{"formula": "L21 MnRu2Sn", "xc": "DFT-r2SCAN", "cell volume [Å³]": 239.0, "number of atoms in the cell": 16, "volume per atom [Å³]": 14.94}
{"formula": "cubic strontium titanium trioxide", "sg": "Pm-3m", "xc": "DFT-PBE", "conventional cell volume (Z = 1) [Å³]": 61.07}